Computed values

According to r2SCAN, orthorhombic Cs₂Na₃C₂N₇ (space group Fmm2, no. 42) has a formation energy per atom of -0.41 eV/atom.